{"formula": "strontium aluminosilicate (SrAl2Si2O8)", "sg": "P-3", "xc": "DFT (PBEsol)", "volume of the conventional unit cell [Å³]": 177.8, "number of formula units Z": 1, "volume per atom [Å³]": 13.67}
{"formula": "UO", "sg": "Fm-3m", "xc": "r2SCAN+D4", "volume of the conventional unit cell (8 atoms) [Å³]": 115.0, "volume per atom [Å³]": 14.37}
{"formula": "Mo3SnS8", "sg": "Imm2", "xc": "PBE+D3(BJ)", "volume of the conventional unit cell (Z = 2) [Å³]": 445.8}
{"formula": "CsMg4Sb2P", "sg": "P4/mmm", "xc": "r2SCAN+rVV10", "volume of the conventional unit cell [Å³]": 231.9, "number of atoms in the cell": 8}
{"formula": "CsCl-type MgLa", "xc": "PET-OMAD-S (machine-learned potential)", "volume of the conventional unit cell [Å³]": 60.09, "number of formula units Z": 1}
{"formula": "SrNbF7", "sg": "P2_1/m", "xc": "r2SCAN+D3(BJ)-ATM", "volume of the conventional unit cell (18 atoms) [Å³]": 233.2}
{"formula": "DyTlSe2", "sg": "R-3m", "xc": "PET-OMat-S (machine-learned potential)", "volume of the conventional unit cell (hexagonal axes) [Å³]": 354.1, "number of formula units Z": 3}
{"formula": "NbPtS3Se", "sg": "P3m1", "xc": "SCAN+rVV10", "volume of the conventional unit cell [Å³]": 117.4, "number of atoms in the cell": 6, "volume per atom [Å³]": 19.57}